Computed values

| Compound | Space group | Theory | Result |
|---|---|---|---|
| orthorhombic K2CuGaAs2 | No. 72 | r2SCAN+rVV10 | unit cell volume 617.0 Å³; number of atoms in the cell 24 |
| orthorhombic Ti5Sn | No. 65 | r²SCAN | cell volume V (12 atoms) 213.5 Å³ |
| BaTi2Se5 | P21/m | r²SCAN | unit cell volume 820.2 Å³; number of formula units Z 4 |
| tetragonal KBiZr2O6 | No. 123 | GGA-PBEsol | unit-cell volume (Z = 1) 139.2 Å³ |
| TaSiTe | P4/nmm | r2SCAN+rVV10 | conventional cell volume 125.9 Å³; number of formula units Z 2 |
| trigonal Sn5Si3 | No. 156 | SevenNet-l3i5 (machine-learned potential) | cell volume V 236.7 Å³; number of formula units Z 1; volume per atom 29.59 Å³ |
| tetragonal RhAuBi4 | No. 97 | MACE-MPA-0 (machine-learned potential) | cell volume V 305.5 Å³; number of atoms in the cell 12; volume per atom 25.46 Å³ |
| orthorhombic GaOF | No. 62 | HSE | cell volume 137.0 Å³; number of atoms in the cell 12 |
| tetragonal Ba2Sr2Sb2S | No. 139 | r2SCAN+rVV10 | unit cell volume 541.8 Å³; number of atoms in the cell 14 |
| MgNbCu2 | Fm-3m | r²SCAN | unit cell volume 236.3 Å³; number of formula units Z 4; volume per atom 14.77 Å³ |
| trigonal TaWMo | No. 156 | MACE-MPA-0 (machine-learned potential) | cell volume V 49.70 Å³; number of formula units Z 1 |
| CuBi3 | Pmna | r2SCAN+rVV10 | unit cell volume 1429 Å³; number of atoms in the cell 48; volume per atom 29.77 Å³ |
| RbKAuAs | Ama2 | SCAN+rVV10 | cell volume (16 atoms) 487.2 Å³ |
| Rb3Ti2Br9 | Cmc21 | r2SCAN+U+rVV10 | volume of the unit cell 1769 Å³; number of atoms in the cell 56 |
| trigonal AlIn2Ga3As6 | No. 157 | PET-MAD-S 1.6 (machine-learned potential) | conventional cell volume (12 atoms) 296.0 Å³ |
| SnSi6C3 | Cm | r²SCAN | conventional cell volume (Z = 2) 277.3 Å³ |